We ran TPSS on Rb2AuCl (R-3m) and found that its cell volume (hexagonal axes, 12 atoms) is 502.0 Å³.
We ran optB86b-vdW on HfTa4NbC6 (P3m1) and found that its volume of the conventional unit cell is 136.0 Å³ and its number of atoms in the cell is 12.
We ran r2SCAN meta-GGA on CsUOCl4 (P4/mcc) and found that its unit-cell volume is 454.4 Å³ and its number of atoms in the cell is 14.
When KLi2ScCl6 (#146) is calculated with r2SCAN meta-GGA, the unit cell volume (hexagonal axes, 30 atoms) is 711.0 Å³.
We ran GFN1-xTB (tight binding) on Ir and found that its volume of the conventional unit cell is 60.99 Å³ and its number of atoms in the cell is 4.
When Y2Al2C3 (#166) is calculated with r2SCAN meta-GGA, the volume of the unit cell (hexagonal axes, Z = 3) is 292.9 Å³.
We ran r2SCAN+rVV10 on ScAlO3 (#160) and found that its unit-cell volume (hexagonal axes) is 154.7 Å³, its number of formula units Z is 3 and its volume per atom is 10.31 Å³.
When beta-AlNi is calculated with SCAN, the unit cell volume (2 atoms) is 23.06 Å³.
We ran DFT-LDA on CsF (F-43m) and found that its conventional cell volume (Z = 4) is 256.1 Å³.
When Hf3Nb2O10 (I4/mmm) is calculated with SCAN, the cell volume V is 315.7 Å³ and the number of formula units Z is 2.
When ZrNi2Hg3 (#191) is calculated with DFT (PBEsol), the unit cell volume (6 atoms) is 108.7 Å³ and the volume per atom is 18.11 Å³.
We ran r2SCAN+rVV10+SOC on ZrTeBrI (#160) and found that its conventional cell volume (hexagonal axes, Z = 3) is 394.8 Å³.
We ran DFT (PBEsol) on Lu2Zn2AsSbO2 (P4mm) and found that its unit cell volume (8 atoms) is 137.8 Å³.
When MgCuInSn (#156) is calculated with PET-MAD-S 1.6 (machine-learned potential), the unit cell volume (4 atoms) is 87.59 Å³.
We ran r2SCAN+rVV10 on AlGe2N3 (#29) and found that its cell volume is 902.9 Å³ and its number of formula units Z is 12.
We ran r2SCAN meta-GGA on TlMnF6 (#148) and found that its unit cell volume (hexagonal axes) is 353.0 Å³ and its number of formula units Z is 3.